{"formula": "tetragonal bismuth oxychloride", "case": "Bi vacancy", "xc": "r2SCAN+rVV10 with HSE06 band edges", "remark": "further charges may be stable", "ZPL position for electron capture by a center of charge +1 [eV]": 2.03, "reorganization energy for electron capture by the q = +1 defect [eV]": 2.63, "average phonon energy for electron capture in charge state +1 [meV]": 32, "lower limit on the Huang–Rhys factor for electron capture by a center of charge +1": 83.2, "classical barrier for nonradiative electron capture in the +1 charge state [eV]": 0.03}
{"formula": "Sr3Ga4O9", "sg": "No. 2", "case": "Mg at the Ga position, 2i position, fractional coordinates 0.39, 0.17, 0.8", "xc": "r2SCAN with HSE06 band edges", "ZPL position for electron capture by a center of charge 0 [eV]": 3.10, "reorganization energy for electron capture by the q = 0 defect [eV]": 1.21, "average phonon energy for electron capture in charge state 0 [meV]": 44, "lower limit on the Huang–Rhys factor for electron capture by a center of charge 0": 27.8, "classical barrier for nonradiative electron capture in the 0 charge state [eV]": 0.73, "emission maximum assuming radiative electron capture by a center of charge 0 [eV]": 1.89}
{"formula": "BiSbTe3", "sg": "P2/m", "case": "Ta on Bi's site", "xc": "HSE06", "remark": "further charges may be stable", "E_ZPL (hole capture, initial charge +1) [eV]": 0.40, "E_rel (h⁺ capture at q = +1) [eV]": 0.11, "photoluminescence peak energy for radiative recombination of a valence-band hole with the defect in charge state +1 [eV]": 0.29, "PL band width W(300 K) for hole capture by the +1 state [eV]": 0.18}
{"formula": "alpha-beryllium oxide", "case": "F at the O position", "xc": "r2SCAN with HSE06 band edges", "remark": "further charges may be stable", "E_ZPL (hole capture, initial charge -1) [eV]": 7.56, "E_rel (h⁺ capture at q = -1) [eV]": 2.52, "mean phonon energy ħω for hole capture at q = -1 [meV]": 92, "S (Huang–Rhys, lower bound) for h⁺ capture at q = -1": 27.4, "classical barrier ΔE_b for non-radiative hole capture in the -1 charge state [eV]": 2.52, "photoluminescence peak energy for radiative recombination of a valence-band hole with the defect in charge state -1 [eV]": 5.04}
{"formula": "BeCdSi2P4", "sg": "No. 82", "case": "antisite Si on the Be sublattice", "xc": "r2SCAN with HSE06 band edges", "remark": "further charges may be stable", "E_ZPL (hole capture, initial charge +1) [eV]": 1.22, "E_rel (h⁺ capture at q = +1) [eV]": 0.31, "mean phonon energy ħω for hole capture at q = +1 [meV]": 40, "S (Huang–Rhys, lower bound) for h⁺ capture at q = +1": 7.6, "classical barrier ΔE_b for non-radiative hole capture in the +1 charge state [eV]": 0.68, "photoluminescence peak energy for radiative recombination of a valence-band hole with the defect in charge state +1 [eV]": 0.91}
{"formula": "Zn2TeSe", "sg": "Cm", "case": "Te vacancy, site 2a at 0.68 0 0.54", "xc": "r2SCAN+rVV10 with HSE06 band edges", "remark": "further charges may be stable", "E_ZPL (hole capture, initial charge +1) [eV]": 1.39, "E_rel (h⁺ capture at q = +1) [eV]": 1.00, "mean phonon energy ħω for hole capture at q = +1 [meV]": 13, "S (Huang–Rhys, lower bound) for h⁺ capture at q = +1": 78.4, "classical barrier ΔE_b for non-radiative hole capture in the +1 charge state [eV]": 0.04}
{"formula": "AlV3O9", "sg": "No. 15", "case": "Si at the vanadium position, on the 4e position, fractional coordinates 0, 0.49, 0.25", "xc": "r2SCAN with HSE06 band edges", "remark": "further charges may be stable", "ZPL position for electron capture by a center of charge 0 [eV]": 2.12, "reorganization energy for electron capture by the q = 0 defect [eV]": 0.78, "average phonon energy for electron capture in charge state 0 [meV]": 77, "lower limit on the Huang–Rhys factor for electron capture by a center of charge 0": 10.2, "classical barrier for nonradiative electron capture in the 0 charge state [eV]": 0.57, "emission maximum assuming radiative electron capture by a center of charge 0 [eV]": 1.34}
{"formula": "2H-barium nickelate", "sg": "No. 194", "case": "F at the O position", "xc": "r2SCAN with HSE06 band edges", "remark": "further charges may be stable", "E_ZPL (hole capture, initial charge 0) [eV]": 1.79, "E_rel (h⁺ capture at q = 0) [eV]": 0.88, "mean phonon energy ħω for hole capture at q = 0 [meV]": 45, "S (Huang–Rhys, lower bound) for h⁺ capture at q = 0": 19.4, "classical barrier ΔE_b for non-radiative hole capture in the 0 charge state [eV]": 0.24, "photoluminescence peak energy for radiative recombination of a valence-band hole with the defect in charge state 0 [eV]": 0.91}
{"formula": "La3ZnGaSe7", "sg": "P63", "case": "Ni on Zn's site", "xc": "r2SCAN+rVV10 with HSE06 band edges", "E_ZPL (hole capture, initial charge -2) [eV]": 1.48, "E_rel (h⁺ capture at q = -2) [eV]": 0.32, "mean phonon energy ħω for hole capture at q = -2 [meV]": 19, "S (Huang–Rhys, lower bound) for h⁺ capture at q = -2": 16.6, "classical barrier ΔE_b for non-radiative hole capture in the -2 charge state [eV]": 1.07, "photoluminescence peak energy for radiative recombination of a valence-band hole with the defect in charge state -2 [eV]": 1.16}
{"formula": "ZnAlON", "sg": "Pmc21", "case": "Zn vacancy", "xc": "r2SCAN with HSE06 band edges", "ZPL position for electron capture by a center of charge -1 [eV]": 1.04, "reorganization energy for electron capture by the q = -1 defect [eV]": 0.70, "average phonon energy for electron capture in charge state -1 [meV]": 72, "lower limit on the Huang–Rhys factor for electron capture by a center of charge -1": 9.7, "classical barrier for nonradiative electron capture in the -1 charge state [eV]": 0.04}
{"formula": "YPS4", "sg": "I41/acd", "case": "Cr on Y's site, site 8a at 0 0.25 0.38", "xc": "r2SCAN with HSE06 band edges", "remark": "further charges may be stable", "E_ZPL (hole capture, initial charge -1) [eV]": 1.72, "E_rel (h⁺ capture at q = -1) [eV]": 0.59, "mean phonon energy ħω for hole capture at q = -1 [meV]": 28, "S (Huang–Rhys, lower bound) for h⁺ capture at q = -1": 21.4, "classical barrier ΔE_b for non-radiative hole capture in the -1 charge state [eV]": 0.54, "photoluminescence peak energy for radiative recombination of a valence-band hole with the defect in charge state -1 [eV]": 1.13}
{"formula": "Sr6TiO8", "sg": "No. 225", "case": "F at the O position, on the 24e position, fractional coordinates 0.2, 0, 0", "xc": "r2SCAN with HSE06 band edges", "remark": "further charges may be stable; Its formation energy is below zero at every Fermi level, so either the crystal takes up this defect in bulk, or a competing phase that would limit it isn't listed", "E_ZPL (hole capture, initial charge 0) [eV]": 3.70, "E_rel (h⁺ capture at q = 0) [eV]": 1.13, "mean phonon energy ħω for hole capture at q = 0 [meV]": 55, "S (Huang–Rhys, lower bound) for h⁺ capture at q = 0": 20.5, "classical barrier ΔE_b for non-radiative hole capture in the 0 charge state [eV]": 1.47, "photoluminescence peak energy for radiative recombination of a valence-band hole with the defect in charge state 0 [eV]": 2.58}
{"formula": "Ba2Zr7O16", "sg": "No. 148", "case": "antisite Zr on the Ba sublattice", "xc": "r2SCAN with HSE06 band edges", "remark": "further charges may be stable", "E_ZPL (hole capture, initial charge +1) [eV]": 4.46, "E_rel (h⁺ capture at q = +1) [eV]": 1.01, "mean phonon energy ħω for hole capture at q = +1 [meV]": 59, "S (Huang–Rhys, lower bound) for h⁺ capture at q = +1": 17.1, "classical barrier ΔE_b for non-radiative hole capture in the +1 charge state [eV]": 2.94, "photoluminescence peak energy for radiative recombination of a valence-band hole with the defect in charge state +1 [eV]": 3.45}
{"formula": "SrCa5S6", "sg": "C2/m", "case": "interstitial S", "xc": "r2SCAN with HSE06 band edges", "ZPL position for electron capture by a center of charge +1 [eV]": 2.96, "reorganization energy for electron capture by the q = +1 defect [eV]": 0.52, "emission maximum assuming radiative electron capture by a center of charge +1 [eV]": 2.44, "300 K emission peak width (FWHM) for capture of a CBM electron by the +1 charge state [eV]": 0.41}
{"formula": "KCu2NbSe4", "sg": "No. 40", "case": "Ho at the Cu position, Wyckoff 4b, (x, y, z) = (0.25, 0.39, 0.25)", "xc": "r2SCAN+rVV10 with HSE06 band edges", "remark": "further charges may be stable", "ZPL position for electron capture by a center of charge +2 [eV]": 1.25, "reorganization energy for electron capture by the q = +2 defect [eV]": 0.28, "average phonon energy for electron capture in charge state +2 [meV]": 20, "lower limit on the Huang–Rhys factor for electron capture by a center of charge +2": 14.2, "emission maximum assuming radiative electron capture by a center of charge +2 [eV]": 0.98}
{"formula": "InAlP2", "sg": "P-4m2", "case": "interstitial P", "xc": "r2SCAN with HSE06 band edges", "ZPL position for electron capture by a center of charge +1 [eV]": 1.23, "reorganization energy for electron capture by the q = +1 defect [eV]": 1.10}
{"formula": "CdZn3Se4", "sg": "P-43m", "case": "Li on Cd's site", "xc": "r2SCAN with HSE06 band edges", "remark": "further charges may be stable", "ZPL position for electron capture by a center of charge 0 [eV]": 1.94, "reorganization energy for electron capture by the q = 0 defect [eV]": 0.46, "average phonon energy for electron capture in charge state 0 [meV]": 24, "lower limit on the Huang–Rhys factor for electron capture by a center of charge 0": 19.1, "classical barrier for nonradiative electron capture in the 0 charge state [eV]": 1.20, "emission maximum assuming radiative electron capture by a center of charge 0 [eV]": 1.48}
{"formula": "AgCuCdSiS4", "sg": "I-4", "case": "N on S's site", "xc": "r2SCAN with HSE06 band edges", "remark": "further charges may be stable", "ZPL position for electron capture by a center of charge 0 [eV]": 1.35, "reorganization energy for electron capture by the q = 0 defect [eV]": 0.23, "average phonon energy for electron capture in charge state 0 [meV]": 51, "classical barrier for nonradiative electron capture in the 0 charge state [eV]": 1.33, "emission maximum assuming radiative electron capture by a center of charge 0 [eV]": 1.12, "300 K emission peak width (FWHM) for capture of a CBM electron by the 0 charge state [eV]": 0.30}
{"formula": "ordered PbZr0.5Ti0.5O3", "sg": "No. 160", "case": "Cr at the Pb position, Wyckoff site 3a, x = 0, y = 0, z = 0", "xc": "HSE06", "ZPL position for electron capture by a center of charge +1 [eV]": 2.01, "reorganization energy for electron capture by the q = +1 defect [eV]": 1.91, "average phonon energy for electron capture in charge state +1 [meV]": 44, "classical barrier for nonradiative electron capture in the +1 charge state [eV]": 0.00}
{"formula": "huntite (CaMg3(CO3)4)", "case": "O vacancy, Wyckoff site 18f, x = 0.01, y = 0.21, z = 0.18", "xc": "r2SCAN with HSE06 band edges", "remark": "further charges may be stable", "ZPL position for electron capture by a center of charge +2 [eV]": 4.45, "reorganization energy for electron capture by the q = +2 defect [eV]": 3.07, "average phonon energy for electron capture in charge state +2 [meV]": 63, "lower limit on the Huang–Rhys factor for electron capture by a center of charge +2": 48.7, "classical barrier for nonradiative electron capture in the +2 charge state [eV]": 0.16, "emission maximum assuming radiative electron capture by a center of charge +2 [eV]": 1.39}
{"formula": "β-silicon carbide", "case": "interstitial Pd atom", "xc": "HSE06", "remark": "further charges may be stable", "ZPL position for electron capture by a center of charge +1 [eV]": 1.30, "reorganization energy for electron capture by the q = +1 defect [eV]": 0.52, "average phonon energy for electron capture in charge state +1 [meV]": 59, "classical barrier for nonradiative electron capture in the +1 charge state [eV]": 0.30, "emission maximum assuming radiative electron capture by a center of charge +1 [eV]": 0.79, "300 K emission peak width (FWHM) for capture of a CBM electron by the +1 charge state [eV]": 0.46}
{"formula": "Li4Ca2MgSi2N6", "sg": "No. 12", "case": "Cu at the Mg position", "xc": "r2SCAN with HSE06 band edges", "E_ZPL (hole capture, initial charge -1) [eV]": 2.49, "E_rel (h⁺ capture at q = -1) [eV]": 1.01, "mean phonon energy ħω for hole capture at q = -1 [meV]": 50, "S (Huang–Rhys, lower bound) for h⁺ capture at q = -1": 20.2, "classical barrier ΔE_b for non-radiative hole capture in the -1 charge state [eV]": 0.54, "photoluminescence peak energy for radiative recombination of a valence-band hole with the defect in charge state -1 [eV]": 1.48}
{"formula": "pyrite-type ruthenium diselenide", "case": "F at the Se position", "xc": "r2SCAN with HSE06 band edges", "E_ZPL (hole capture, initial charge 0) [eV]": 1.02, "E_rel (h⁺ capture at q = 0) [eV]": 0.17, "mean phonon energy ħω for hole capture at q = 0 [meV]": 27, "S (Huang–Rhys, lower bound) for h⁺ capture at q = 0": 6.3, "classical barrier ΔE_b for non-radiative hole capture in the 0 charge state [eV]": 1.09, "photoluminescence peak energy for radiative recombination of a valence-band hole with the defect in charge state 0 [eV]": 0.85}
{"formula": "CuBSeS", "sg": "No. 9", "case": "F at the Se position", "xc": "r2SCAN with HSE06 band edges", "E_ZPL (hole capture, initial charge 0) [eV]": 1.35, "E_rel (h⁺ capture at q = 0) [eV]": 0.36, "mean phonon energy ħω for hole capture at q = 0 [meV]": 50, "S (Huang–Rhys, lower bound) for h⁺ capture at q = 0": 7.2, "classical barrier ΔE_b for non-radiative hole capture in the 0 charge state [eV]": 0.67, "photoluminescence peak energy for radiative recombination of a valence-band hole with the defect in charge state 0 [eV]": 0.99}